DFT results

Crystal; Space group; System; Method; Result
Ge13Te10S3; R3; temperature: 300; Boltzmann equation in r²SCAN+rVV10; "mean lattice thermal conductivity at 300 K by the Boltzmann equation in r2SCAN 1.44 W/(m K); lattice thermal conductivity in its worst direction at 300 K by the Boltzmann equation in r2SCAN 0.86 W/(m K); ratio of the best direction's lattice thermal conductivity to the worst's at 300 K by the Boltzmann equation in r2SCAN 2.01; mean width of the phonons, as a share of their frequency, at 300 K by the Boltzmann equation in r2SCAN 2.79 %"
RbMo2O4; P1; temperature: 300; Boltzmann equation in r²SCAN; "mean lattice thermal conductivity at 300 K by the Boltzmann equation in r2SCAN 5.14 W/(m K); lattice thermal conductivity in its worst direction at 300 K by the Boltzmann equation in r2SCAN 2.23 W/(m K); ratio of the best direction's lattice thermal conductivity to the worst's at 300 K by the Boltzmann equation in r2SCAN 3.12; mean width of the phonons, as a share of their frequency, at 300 K by the Boltzmann equation in r2SCAN 1.37 %; share of the lattice thermal conductivity that is tunnelling between modes at 300 K by the Boltzmann equation in r2SCAN 4.75 %"